| Crystal | Symmetry | Case | Functional | Remark | Result |
|---|---|---|---|---|---|
| Cu<sub>2</sub>Ca<sub>3</sub>Ge<sub>3</sub> | Cmcm, no. 63 | - | r2SCAN meta-GGA | - | incompressibility 64 GPa |
| Mo<sub>3</sub>BaTe<sub>3</sub> | P6<sub>3</sub>/m, no. 176 | neutral Va<sub>Mo</sub>, Mo-rich conditions | r2SCAN+rVV10 | - | E<sub>f</sub> 0.25 eV |
| Al<sub>7</sub>CuSc<sub>3</sub>Ge | Pmmm, no. 47 | - | r2SCAN meta-GGA | - | ρ 3.82 g/cm^3; energy relative to competing phases 64 meV atom⁻¹; cohesion energy 4.21 eV/atom; N(E<sub>F</sub>) 0.32 per eV per atom |
| EuNa<sub>2</sub>IO<sub>6</sub> | P2<sub>1</sub>/c, no. 14 | - | r2SCAN meta-GGA | - | energy above the convex hull 0.0 meV atom⁻¹; cohesion energy 3.91 eV/atom; ρ 5.40 g/cm^3; formation energy with SOC -1.642 eV/atom |
| AlMnO<sub>3</sub> | P-1, no. 2 | - | r2SCAN+U | - | root-mean-square displacement of manganese atoms along a at 298 K 0.055 Å; rms vibrational amplitude of Mn in the b direction at 298 K 0.056 Å; rms displacement of Mn along c at 298 K 0.053 Å; root-mean-square displacement of aluminum atoms along a at 298 K 0.057 Å; rms vibrational amplitude of Al in the b direction at 298 K 0.057 Å; rms displacement of Al along c at 298 K 0.059 Å |
| Pd<sub>2</sub>BaGeSb | P4/nmm, no. 129 | - | r2SCAN meta-GGA | - | average atomic basin volume of barium from Bader analysis 25.1 Å³; average atomic basin volume of palladium from Bader analysis 21.7 Å³; average atomic basin volume of germanium from Bader analysis 19.7 Å³; average atomic basin volume of antimony from Bader analysis 25.9 Å³ |
| SrBa<sub>2</sub>TeO<sub>6</sub> | C2/m, no. 12 | - | r2SCAN meta-GGA | - | computed lowest direct bandgap including spin-orbit interaction 4.34 eV |
| Sn<sub>3</sub>In<sub>4</sub>AgBa<sub>2</sub> | P-4m2, no. 115 | - | r2SCAN meta-GGA | - | maximum ρλ over the transport axes 113 ×10⁻¹⁶ Ω m² |
| Au<sub>5</sub>Ag<sub>2</sub>Sb | Cmmm, no. 65 | - | r2SCAN meta-GGA | - | D(E<sub>F</sub>) 0.29 per eV per atom |
| Sn<sub>4</sub>Zn | I4/mmm, no. 139 | - | r2SCAN meta-GGA | - | DOS(E<sub>F</sub>) (with SOC) 0.45 per eV per atom |
| ordered K<sub>0.5</sub>Na<sub>0.5</sub>F | R-3m, no. 166 | - | r2SCAN meta-GGA | - | cell volume per atom 15.2 Å³ per atom |
| SnAu<sub>3</sub>Sr<sub>4</sub> | Pmm2, no. 25 | - | r2SCAN meta-GGA | - | maximum ρλ over the transport axes 45.0 ×10⁻¹⁶ Ω m² |
| ZnIr<sub>3</sub>La<sub>2</sub>Ge<sub>4</sub> | P-4m2, no. 115 | - | r2SCAN meta-GGA | - | ρ 10.6 g/cm^3 |
| Mn3Al9Si | P63/mmc | - | r2SCAN meta-GGA | - | shear modulus G 80.7 GPa; Young's modulus 197 GPa; Poisson's ratio (μ) 0.22; ρ 3.90 g/cm^3; bulk modulus 116 GPa; A^U 0.03 |
| a-Si<sub>0.154</sub>C<sub>0.846</sub>:H (35 at.% H, 2.283 g/cm3) | - | - | r2SCAN+rVV10 | a learned potential made the glass; the glass is under strong stress | k<sub>min</sub>(300 K) in the Cahill-Pohl model 1.9 W/m·K; Cahill–Pohl κ<sub>min</sub>(T → ∞) 3.3 W/m·K; v<sub>L</sub> 10.5 km/s; shear wave speed 5.84 km/s |
| Zr<sub>4</sub>UN<sub>5</sub> | I4/m, no. 87 | - | r2SCAN meta-GGA | - | formation energy -1.86 eV/atom |
| Sr3Ta2O8 | C2/c | - | an optimally tuned hybrid with spin-orbit coupling | - | computed electronic band gap 6.61 eV |
| baddeleyite (ZrO<sub>2</sub>) | - | Sc<sub>Zr</sub>–Va<sub>O</sub> complex | HSE06 hybrid DFT | shallow levels aren't counted | most positive stable net charge 2 e; lowest stable charge state -1 e |
| NbS<sub>2</sub> | P-6m2, no. 187 | - | r2SCAN+rVV10 | - | maximum sphere-projected spin moment 0.43 μB |
| Fe<sub>3</sub>ScB<sub>2</sub> | P6/mmm, no. 191 | - | r2SCAN meta-GGA | - | real dielectric function ε<sub>1</sub>(633 nm) -3.0; ε<sub>2</sub> at 633 nm 20 |
| SrMg3Rh | P21/m | - | r2SCAN meta-GGA | - | V<sub>zz</sub> at the Sr nucleus 5.01 ×10²¹ V/m²; asymmetry parameter of the electric field gradient at Sr 0.71; abs(C<sub>Q</sub>) for Sr 36.9 MHz; Sr NQR frequency ν<sub>NQR</sub> (highest line) 5.90 MHz; V<sub>zz</sub> at the Rh nucleus -5.13 ×10²¹ V/m²; asymmetry parameter of the electric field gradient at Rh 0.94 |
| SnDyGe | Cmcm, no. 63 | - | r2SCAN meta-GGA | - | maximum ρλ over the transport axes 29.2 ×10⁻¹⁶ Ω m² |
| TaZrCa<sub>2</sub>N<sub>4</sub> | P2/m, no. 10 | - | r2SCAN meta-GGA | - | average atomic basin volume of calcium from Bader analysis 11.4 Å³; average atomic basin volume of zirconium from Bader analysis 10.9 Å³; average atomic basin volume of tantalum from Bader analysis 10.8 Å³; average atomic basin volume of nitrogen from Bader analysis 14.0 Å³ |
| BiSnAg<sub>4</sub> | F-43m, no. 216 | - | GGA-PBEsol | - | cell volume per atom 20.4 Å³ per atom |